DFT results

According to Boltzmann equation in PBEsol, Ag2ZnSnTe4 (space group I-4) (temperature: 300) has a mean width of the phonons, as a share of their frequency, at 300 K by the Boltzmann equation in PBEsol of 3.37 % and a share of the lattice thermal conductivity that is tunnelling between modes at 300 K by the Boltzmann equation in PBEsol of 3.37 %.